compound; symmetry; theory; remark; result
rhombohedral holmium oxyfluoride; -; r²SCAN+rVV10; -; "volume of the conventional unit cell (hexagonal axes, Z = 6) 227.3 Å³; volume per atom 12.63 Å³"
K2InGaO4; I-4; DFT (r2SCAN); -; volume of the conventional unit cell (16 atoms) 263.2 Å³
Na2PtP2; Cmcm; PET-OMAD-S (machine-learned potential); -; volume of the conventional unit cell (Z = 4) 415.9 Å³
Au3TaSSe3; R3m; MACE-MPA-0+D3(BJ) (machine-learned potential); -; "volume of the conventional unit cell (hexagonal axes) 613.6 Å³; number of atoms in the cell 24; volume per atom 25.57 Å³"
orthorhombic Bi2S2Se; Immm, #71; DFT (r2SCAN); -; "volume of the conventional unit cell 301.3 Å³; number of formula units Z 2; volume per atom 30.13 Å³"
monoclinic InGa3Al2Te6; Cm, #8; HSE06+D3; -; "volume of the conventional unit cell 767.4 Å³; number of atoms in the cell 24; volume per atom 31.98 Å³"
orthorhombic Ba2InNbO6 (barium indium niobate); Amm2, #38; SevenNet-0 (machine-learned potential); -; "volume of the conventional unit cell 305.7 Å³; number of atoms in the cell 20"
monoclinic GaTe; C2/m; r²SCAN+D4; -; "volume of the conventional unit cell 737.5 Å³; number of atoms in the cell 24"
tetragonal Nb5MnAu4; P4/mmm, #123; hybrid DFT (HSE06); -; volume of the conventional unit cell (Z = 1) 167.5 Å³
cubic Au3Ge; Pm-3m, #221; DFT (PBEsol); -; "volume of the conventional unit cell (Z = 1) 69.21 Å³; volume per atom 17.30 Å³"
trigonal Co2AlGe2; P-3m1, #164; DFT (r2SCAN); -; "volume of the conventional unit cell 66.15 Å³; number of atoms in the cell 5"
tetragonal Cu2HgSiSe4; I-42m, #121; HISS; -; "volume of the conventional unit cell 359.9 Å³; number of atoms in the cell 16"
monoclinic CSb7; C2/m, #12; r²SCAN+rVV10; -; "volume of the conventional unit cell 1797 Å³; number of formula units Z 8"
ScSb2; I4/mcm; vdW-DF-C09; -; "volume of the conventional unit cell 294.5 Å³; number of atoms in the cell 12; volume per atom 24.54 Å³"
Ti4TaSi5; P4/mmm; DFT (r2SCAN); -; "volume of the conventional unit cell 145.7 Å³; number of formula units Z 1"
BaMgAg2Ga; Imm2; PET-MAD-S 1.6 (machine-learned potential); doubtful: it relaxed to a cell whose proportions differ from the given one's by over 8%; "volume of the conventional unit cell 247.4 Å³; number of formula units Z 2"